Q: What does PBE+D3(BJ) give for Al1 As3 Ga2 [Imm2]?
A: The calculated direct gap Eg,dir is 0.854 eV.